Simulation summary

1L-WSe2/1L-Mo0.5W0.5Se2 | HSE06 with r2SCAN's spin-orbit shift | calculated lower sheet's gap 1.76 eV | calculated upper sheet's gap 1.72 eV